{"compound": "monoclinic potassium chromium selenide KCr₅Se₈", "space_group": "C2/m, #12", "method": "r2SCAN", "shear elastic modulus [GPa]": 30.4, "modulus of elasticity [GPa]": 76.2, "Poisson's coefficient ν": 0.25, "calculated density [g/cm3]": 5.05, "bulk modulus −V(∂P/∂V) [GPa]": 49.7, "universal anisotropy": 0.42}
{"compound": "ScTaO4", "space_group": "I41md", "method": "r2SCAN", "remark": "without LO-TO splitting", "highest optical phonon frequency at Γ [cm⁻¹]": 846}
{"compound": "cubic antiperovskite Ni₃ZnN", "method": "r2SCAN", "nearest-neighbour bond length d(Ni–N) [Å]": 1.86, "nearest-neighbour bond length d(Ni–Zn) [Å]": 2.63}
{"compound": "triclinic CsCa(N₃)₃·H₂O", "space_group": "P1̄, #2", "system": "electron transport", "method": "r²SCAN with spin–orbit coupling", "900 K Seebeck coefficient when doped to 1e+18 carriers per cubic centimeter [μV K⁻¹]": -723, "900 K Seebeck coefficient when doped to 1e+19 carriers per cubic centimeter [μV K⁻¹]": -525, "900 K Seebeck coefficient when doped to 1e+20 carriers per cubic centimeter [μV K⁻¹]": -326, "900 K Seebeck coefficient when doped to 1e+21 carriers per cubic centimeter [μV K⁻¹]": -127}
{"compound": "rhombohedral intermetallic Ti₃TaFe₈", "space_group": "R3m, #160", "method": "r2SCAN", "unsigned on-site spin magnetic moment (Ta, w/ SOC) [μB]": 0.57, "unsigned on-site spin magnetic moment (Fe, w/ SOC) [μB]": 2.44, "net spin moment μ_S from a spin-orbit calculation [μB per formula unit]": 14.04}
{"compound": "GaSe", "space_group": "P-6m2", "system": "Br on Se's site, site 2g at 0 0 0.35", "method": "HSE06", "transition level ε(+1/0) measured from the VBM [eV]": 1.31, "transition level ε(+1/0) measured down from the CBM [eV]": 0.53, "transition level ε(0/-1) measured from the VBM [eV]": 1.43, "transition level ε(0/-1) measured down from the CBM [eV]": 0.41}
{"compound": "tetragonal intermetallic Co₆AlGa", "space_group": "P4/mmm, #123", "system": "1 + 1 superlattice", "method": "LDA", "mean density of states in a window of roughly ±0.4 eV centred on E_F [states/eV per atom]": 1.443, "spin polarization near E_F [%]": -47.58, "highest spin magnetic moment among all atomic sites [μB]": 1.458}
{"compound": "cubic intermetallic TaFeCoIn", "space_group": "F4̄3m, #216", "method": "r2SCAN", "unsigned on-site spin magnetic moment (Fe, w/ SOC) [μB]": 1.93, "unsigned on-site spin magnetic moment (Co, w/ SOC) [μB]": 1.44}
{"compound": "Sc12C5O", "space_group": "C2/m", "method": "r2SCAN", "(ρλ)_max (worst transport axis) [×10⁻¹⁶ Ω m²]": 165, "transport spin polarization P_t [%]": 8}
{"compound": "monoclinic LiLaP₄O₁₂", "space_group": "C2/c, #15", "method": "r²SCAN shifted to the HSE06 gap", "refractive index n (λ → ∞)": 1.58, "high-frequency dielectric constant": 2.50, "refractive index at a wavelength of 589 nm": 1.59, "Δn(λ → ∞)": 0.028, "589 nm birefringence": 0.029, "Abbe number V_d": 87}
{"compound": "tetragonal zinc indium gallium sulfide ZnInGaS₄", "space_group": "I4̄, #82", "method": "r2SCAN", "K/μ": 1.80, "longitudinal sound velocity v_L [km/s]": 4.43, "transverse sound velocity [km/s]": 2.50, "v_m [km/s]": 2.78, "Θ_D [K]": 292, "minimum lattice thermal conductivity κ_min [W m⁻¹ K⁻¹]": 0.65}
{"compound": "cubic NaAgLiRhH₆", "space_group": "F4̄3m, #216", "method": "PBEsol", "average high-frequency dielectric constant": 5.819, "mean long-wavelength refractive index": 2.412, "optical birefringence (extraordinary minus ordinary)": 0.000}
{"compound": "monoclinic Li₄ZnTeO₆", "space_group": "C2, #5", "method": "r2SCAN", "EFG tensor eigenvalue V_zz for Zn [×10²¹ V/m²]": 2.30, "zinc electric field gradient (EFG) asymmetry parameter": 0.42, "modulus of the zinc nuclear quadrupole coupling e²Qq/h [MHz]": 6.78, "highest-frequency Zn NQR line [MHz]": 1.97, "EFG tensor eigenvalue V_zz for Te [×10²¹ V/m²]": -2.02, "tellurium electric field gradient (EFG) asymmetry parameter": 0.01}
{"compound": "rhombohedral barium bismuth oxide Ba₃Bi₂O₈", "space_group": "R3̄m, #166", "method": "r2SCAN", "remark": "has imaginary modes", "high-frequency dielectric constant": 4.03, "refractive index": 2.01, "birefringence δ": 0.063, "below-gap reflectance": 0.112, "electronic polarizability [Å³ per formula unit]": 29.0, "highest polar longitudinal optical phonon frequency [cm⁻¹]": 714}
{"compound": "tetragonal lanthanum palladium antimonide LaPd₂Sb₂", "space_group": "I4/mmm, #139", "method": "r2SCAN", "CIE 1976 lightness": 78, "a* coordinate in CIELAB color space": 0.00, "b* value": 5, "C*": 5}
{"compound": "AgGaS2", "space_group": "Pna21", "system": "interstitial S", "method": "r²SCAN with HSE06 band edges", "zero-phonon transition energy for electron capture by the q = +1 defect [eV]": 1.71, "reorganisation energy λ for electron capture by a centre of charge +1 [eV]": 0.43, "peak photon energy emitted if electron capture by the +1 charge state is radiative [eV]": 1.28, "300 K emission peak width (FWHM) for capture of a CBM electron by the +1 charge state [eV]": 0.36}
{"compound": "crystalline W gate on a-ZrO₂, with 2 interfacial O atoms per nm²", "method": "r2SCAN", "remark": "a learned potential made the glass; this method failed its lab check", "effective workfunction Φ_eff [eV]": 4.112}
{"compound": "rhombohedral Sb₂Se₂Te", "space_group": "R3̄m, #166", "system": "+4.5% shear strain between [11-20] and [0001]", "method": "HSE06+D3", "calculated bandgap energy [eV]": 0.8}
{"compound": "orthorhombic Cu₂HgGeSe₃Te", "space_group": "Amm2, #38", "method": "PBEsol", "formation enthalpy [eV atom⁻¹]": -0.2}
{"compound": "trigonal Sr₃VSi₂O₈", "space_group": "P3̄m1, #164", "method": "r²SCAN with spin–orbit coupling", "m_orb(V) for M ∥ a [μB]": -0.025}
{"compound": "LaTiPt2Zn", "space_group": "I-4m2", "method": "SevenNet-l3i5 (machine-learned potential)", "softest optical mode frequency at q = 0 (negative if unstable) [cm⁻¹]": 51.99}
{"compound": "2H-CuScO2", "space_group": "P63/mmc", "method": "r2SCAN", "position of the strongest Raman peak [cm⁻¹]": 409, "percent area of the most intense Raman band": 39, "Raman efficiency of the strongest peak [×10⁻⁹ per cm per sr]": 150, "Raman scattering efficiency integrated over the whole spectrum [×10⁻⁹ per cm per sr]": 380, "mean optical dielectric constant": 5.50}
{"compound": "In3O3N", "space_group": "R-3m", "system": "at 600 K", "method": "r2SCAN", "frequency at 50% cumulative lattice thermal conductivity [cm⁻¹]": 54, "frequency at 90% cumulative lattice thermal conductivity [cm⁻¹]": 127}
{"compound": "monoclinic nickel platinum phosphide Ni₈PtP₂", "space_group": "Cm, #8", "method": "r2SCAN", "unscreened Drude ħω_p [eV]": 2.66, "lowest principal unscreened plasma frequency [eV]": 2.12, "energy of the lowest-lying plasmon [eV]": 18.15, "plasmonic FOM (−Re ε/Im ε) at 633 nm": 0.34, "total solar absorptance of an opaque surface [%]": 37, "luminous transmittance T_lum for a 10 nm thin film [%]": 25}
{"compound": "tetragonal intermetallic Rh₂CrSn", "space_group": "I4/mmm, #139", "system": "tin-119 Mössbauer spectra", "method": "r2SCAN", "δ(Sn) relative to CaSnO₃ or SnO₂ [mm/s]": 1.34, "quadrupolar splitting for Sn [mm/s]": 0.15, "EFG tensor eigenvalue V_zz for Sn [×10²¹ V/m²]": -1.81, "tin electric field gradient (EFG) asymmetry parameter": 0.00}
{"compound": "orthorhombic mercury zinc sulfide HgZn₂S₃", "space_group": "Fdd2, #43", "system": "missing S atom, site 16b at 0.02 0.42 0.62, in the growth that favours it most", "method": "r²SCAN with HSE06 band edges", "remark": "further charges may be stable", "formation energy (E_F = E_g/2) [eV]": 1.34}
{"compound": "KSiO2H", "space_group": "Cmcm", "system": "on the lattice of KCO2H", "method": "vdW-DF-cx", "calculated bandgap energy [eV]": 1.9}
{"compound": "orthorhombic intermetallic ZrTiNi₂", "space_group": "Amm2, #38", "method": "r2SCAN", "average vacancy-set energy [eV]": 1.97}
{"compound": "amorphous Sn42Ga38Zn20 oxide", "method": "r²SCAN+rVV10", "remark": "a learned potential made the glass", "mass density (ρ) [g/cm3]": 6.001, "modulus of elasticity [GPa]": 126.441, "cation coordination number (mean)": 5.167, "mean nearest-neighbour bond distance [Å]": 1.997, "E_form [eV atom⁻¹]": -1.817}
{"compound": "InSb3S6", "space_group": "P21/m", "system": "(001) surface, ending in S over Sb and S, from the bulk band edges", "method": "HSE06", "surface EA [eV]": 4.3}
{"compound": "tetragonal intermetallic Fe₆CoPt₂Ni(110) slab", "space_group": "P4mm, #99", "system": "7.7 Å film", "method": "r²SCAN+rVV10", "calculated bandgap energy [eV]": 0.0}
{"compound": "tetragonal Sr₂CuGaO₃S", "space_group": "P4/nmm, #129", "system": "antisite O on the S sublattice, in the growth that favours it most", "method": "r²SCAN with HSE06 band edges", "formation energy (E_F = E_g/2) [eV]": 1.10}